| formula | space group | theory | remark | result |
|---|---|---|---|---|
| B8 Fe2 Sm1 Tb1 | I4/mmm, tetragonal | DFT-PBE | - | volume of the conventional unit cell (48 atoms) 496.3 Å³ |
| Nb1 Pt1 Se2 Te2 | P-3m1, trigonal | rVV10 | - | volume of the conventional unit cell 150.6 Å³; number of atoms in the cell 6; volume per atom 25.10 Å³ |
| Be1 Na1 P1 | P6_3/mmc, hexagonal | PET-OMat-S+D3(BJ) (machine-learned potential) | - | volume of the conventional unit cell (6 atoms) 97.47 Å³ |
| As1 Au2 P2 | C2/m, monoclinic | DFT (r2SCAN) | - | volume of the conventional unit cell (Z = 4) 401.6 Å³; volume per atom 20.08 Å³ |
| B1 In1 P2 | R3m, rhombohedral | PET-MAD-S 1.6 (machine-learned potential) | - | volume of the conventional unit cell (hexagonal axes) 218.3 Å³; number of atoms in the cell 12 |
| Ba1 Fe2 P2 | I4/mmm, tetragonal | DFT-PBEsol | - | volume of the conventional unit cell (10 atoms) 171.9 Å³ |
| Mg7 O10 Zn3 | Pmmn, orthorhombic | hybrid DFT (HSE06) | - | volume of the conventional unit cell 376.8 Å³; number of formula units Z 2 |
| Pt10 Sc9 | I4/m, tetragonal | DFT (r2SCAN) | - | volume of the conventional unit cell (Z = 2) 696.9 Å³ |
| CdHgGa2Al2Te8 | C2 | SevenNet-0 (machine-learned potential) | - | volume of the conventional unit cell 939.9 Å³; number of formula units Z 2 |
| C2 N3 Nb4 Ta1 | Pm, monoclinic | PET-MAD-S 1.6 (machine-learned potential) | - | volume of the conventional unit cell 111.4 Å³; number of atoms in the cell 10 |
| N4 Sc3 Ti1 | Cmmm, orthorhombic | DFT (r2SCAN) | - | volume of the conventional unit cell (16 atoms) 172.6 Å³; volume per atom 10.79 Å³ |
| manganese aluminum | Pm-3m, cubic | hybrid DFT (HSE06) | doubtful | volume of the conventional unit cell (2 atoms) 29.82 Å³ |